DFT results

At the r²SCAN level, NaNdS2 [R-3m] shows an electron Frohlich coupling of 1.94, an electron polaron binding of 73 meV, an electron polaron mass of 0.81 m_e and a mean longitudinal polar phonon of 37 meV.
At the r²SCAN level, HfPd3Pt4 [Immm] shows a permittivity at 633 nm (ε1) of -7.0 and a permittivity at 633 nm (ε2) of 27.
At the r²SCAN+rVV10 level, Fm-3m Pt(110) on P4/mcc NbTe4(110) shows a work of separation of 1.98 J/m², a shortest distance across of 2.50 Å and a contact potential of 1.51 eV.
At the HSE06 level, LaZn3As3 [Pnma] shows a theoretical least direct gap of 0.60 eV.
According to r²SCAN, YAu8Zn4 [I4/mmm] has a resistivity times mean free path along worst axis of 13.3 ×10⁻¹⁶ Ω m².
At the LDA level, ordered GaP0.6As0.4 [R3m] shows a theoretical smallest direct gap of 0.914 eV. In experiments on GaP0.6As0.4 (alloy, F-43m), the smallest direct gap is 2.16 eV (polycrystal, 1e+17 carriers per cm³, 300 K, electroreflectance).
According to r²SCAN, Ba2YOsO6 [Fm-3m] has an electron density of states mass of 1.5 m_e, an effective density of conduction states at 300 K of 4.7e+19 per cm³, a distance to the next conduction band of its spin of 0.61 eV, a hole mass of 2.1 m_e, a hole density of states mass of 3.2 m_e and an effective density of valence states at 300 K of 1.4e+20 per cm³.
At the HSE06 level, Na3AlP2 [Ibam] shows a theoretical band gap of 2.2 eV.
At the HSE06 level, C on O's site next to Y on Zr's site in monoclinic ZrO2 [P21/c] (remark: shallow levels aren't counted) shows a lowest stable charge of -3 e.
At the r²SCAN with HSE06 band edges level, arsenic incorporated on the silicon sublattice (AsSi) in SiC [P3m1] (site 1b at 1/3 2/3 0.6) shows a transition level below conduction band (+1/0) of 0.05 eV. Experimentally, SiC (4H, P63mc) has a defect level below the conduction band of 66.8 meV, or 0.0668 eV (for As, donor, hexagonal site).
According to HSE06, Mg2Pb3GeSn2Te8 [C2/m] has a mean distance from the Te site to its 6 nearest neighbours of 3.141 Å.
At the r²SCAN level, Cu4ScIn3Si4S16 [P-4] shows a net magnetic moment of 0.0 μB per atom.
According to r²SCAN+U+rVV10, NiMn2O8 [P-3] (at 300 K) has a lattice thermal conductivity within one 100 nm grain (a) of 3.0 W/(m K), a lattice thermal conductivity within one 100 nm grain (b) of 3.0 W/(m K) and a lattice thermal conductivity within one 100 nm grain (c) of 0.99 W/(m K).
According to r²SCAN+U, Ni2Ti3V(PO4)6 [P1] has a log moment slope with log volume of 0.04 and a hydrostatic bulk modulus of 143 GPa.
At the r²SCAN+rVV10 level, amorphous Ge21.2Bi12Si2.1O64.7 (remark: a learned potential made the glass) shows a harmonic heat capacity (100 K) of 0.168 J/(g K), a harmonic heat capacity (150 K) of 0.235 J/(g K), a harmonic heat capacity (200 K) of 0.286 J/(g K), a harmonic heat capacity (250 K) of 0.325 J/(g K), a harmonic heat capacity (300 K) of 0.356 J/(g K) and a harmonic heat capacity (400 K) of 0.397 J/(g K).
According to r²SCAN, YPdSn [P-62m] has a plasma energy (a) of 2.5 eV and a plasma energy (c) of 3.8 eV.